Simulation summary

Crystal	Space group	Functional	Result	experiment
ScMnB₂	#62	r2SCAN	density 4.71 g/cm³; cohesive energy 5.52 eV/atom; states at Fermi level 0.305 per eV per atom	-
KNaCrO₄	#156	r2SCAN	density 2.81 g/cm³; energy above competing phases 18 meV/atom; cohesive energy 4.49 eV/atom	-
CLYC (CLYC)	-	r2SCAN+rVV10	density 3.41 g/cm³; energy above competing phases -28 meV/atom; cohesive energy 4.08 eV/atom	density 3.31 g/cm³
YIr₃Si₂	#191	r2SCAN	density 12.40 g/cm³; cohesive energy 6.81 eV/atom; states at Fermi level 0.30 per eV per atom	-
Cu₇Sb	#139	r2SCAN	density 9.13 g/cm³; energy above competing phases 69 meV/atom; cohesive energy 3.66 eV/atom; states at Fermi level 0.29 per eV per atom	-
LiRh2Pb	Fm-3m	r2SCAN	density 11.33 g/cm³; cohesive energy 4.09 eV/atom; states at Fermi level 0.34 per eV per atom	-
cubic CdO2	Pa-3	r2SCAN	density 6.39 g/cm³; energy above competing phases 176 meV/atom; cohesive energy 2.90 eV/atom	-
Hf₅Pt₃	#193	r2SCAN	density 15.91 g/cm³; energy above competing phases 25 meV/atom; cohesive energy 7.02 eV/atom; states at Fermi level 0.52 per eV per atom	-
Rb₂OsO₄	#139	r2SCAN	density 6.51 g/cm³; cohesive energy 4.45 eV/atom; states at Fermi level 0.36 per eV per atom	-
NaLi₃Zn₂Cl₈	#1	r2SCAN+rVV10	density 2.29 g/cm³; cohesive energy 3.22 eV/atom	-
Pd₈In₂Se	#123	r2SCAN	density 10.75 g/cm³; energy above competing phases -6 meV/atom; cohesive energy 4.10 eV/atom; states at Fermi level 0.29 per eV per atom	-
rubidium aluminate	#19	PBE	density 3.74 g/cm³; energy above competing phases -147 meV/atom; cohesive energy 5.12 eV/atom	-
NiAs-type CoSe	P63/mmc	r2SCAN	density 7.32 g/cm³; cohesive energy 3.85 eV/atom; states at Fermi level 0.505 per eV per atom	density 7.65 g/cm³ (NiAs type), cohesive energy 721 kJ/mol (heats of formation)
lithium perrhenate	#216	PBE	density 2.75 g/cm³; energy above competing phases -193 meV/atom; cohesive energy 5.59 eV/atom	LiReO4 (phase not stated): density 4.61 g/cm³
potassium sulphate	#186	r2SCAN	density 2.46 g/cm³; energy above competing phases 43 meV/atom; cohesive energy 4.29 eV/atom	K2SO4 (arcanite, Pnma): density 2.66 g/cm³ (298 K)
CdTi₂Se₄	#227	r2SCAN	density 5.23 g/cm³; energy above competing phases 49 meV/atom; cohesive energy 4.08 eV/atom; states at Fermi level 0.53 per eV per atom	-
CuNiO₂	#12	r2SCAN	density 6.72 g/cm³; cohesive energy 4.51 eV/atom	-
RbMnFeF₆	#129	r2SCAN+U	density 3.80 g/cm³; energy above competing phases 4 meV/atom	-
ferroferric oxide	#11	r2SCAN+U	density 4.98 g/cm³	Fe3O4 (spinel, Fd-3m): density 5.24 g/cm³ (X-ray density)
Ra₂LaNbO₆	#12	r2SCAN	density 7.73 g/cm³; energy above competing phases -31 meV/atom; cohesive energy 6.27 eV/atom	-
niobium dioxyfluoride	#28	r2SCAN+D4	density 3.99 g/cm³	NbO2F (Pm-3m): density 4 g/cm³
YAl₂Si₂	#164	r2SCAN	density 3.31 g/cm³; energy above competing phases -15 meV/atom; states at Fermi level 0.31 per eV per atom	-
Zn2TeSe	I-42d	r2SCAN+rVV10	density 5.57 g/cm³; energy above competing phases 14 meV/atom; cohesive energy 2.81 eV/atom	-
NaCu(CN)2	C2/m	r2SCAN	density 2.37 g/cm³; cohesive energy 5.02 eV/atom	-
La₂Pt₂Sb	#65	r2SCAN	density 10.39 g/cm³; energy above competing phases 44 meV/atom; cohesive energy 5.62 eV/atom; states at Fermi level 0.51 per eV per atom	-
Li₂Yb₈O₉	#166	r2SCAN	density 10.55 g/cm³; energy above competing phases 18 meV/atom; cohesive energy 5.33 eV/atom	-
barium disilicate	#147	r2SCAN+rVV10	density 4.10 g/cm³; energy above competing phases 166 meV/atom; cohesive energy 6.31 eV/atom	BaSi2O5 (Pnma): density 3.73 g/cm³ (given as specific gravity)
LiEuSb	Pnma	PBE	density 6.01 g/cm³; energy above competing phases -82 meV/atom; cohesive energy 3.04 eV/atom; states at Fermi level 0.30 per eV per atom	-
aluminium phosphate	#9	r2SCAN+rVV10	density 2.24 g/cm³; energy above competing phases 23 meV/atom; cohesive energy 5.98 eV/atom	AlPO4 (berlinite, P3121): density 2.64 g/cm³
Ta₄Co₇Si₆	#229	PBE	density 9.98 g/cm³; energy above competing phases 126 meV/atom; cohesive energy 6.13 eV/atom; states at Fermi level 0.80 per eV per atom	-
BaSb	#12	r2SCAN+rVV10	density 5.45 g/cm³; energy above competing phases 40 meV/atom; cohesive energy 3.69 eV/atom; states at Fermi level 0.08 per eV per atom	-
BiCmCl₆	#147	r2SCAN+D4	density 5.57 g/cm³; energy above competing phases 9 meV/atom	-